Compound  Space group  System  Method  Result
popovite (As2Cu5O10)  -  -  SOGGA11-X  calculated widest gap near the Fermi level 5.470 eV; calculated gap between filled and empty levels 5.470 eV; largest spin moment on one atom 0.806 μB
Bi2SbScTe6  Pm, #6  arsenic-on-tellurium substitution (site 1 of 6), site fraction 1/24  HSE06+D3(BJ)  calculated widest gap near the Fermi level 0.782 eV; calculated gap between filled and empty levels 0.000 eV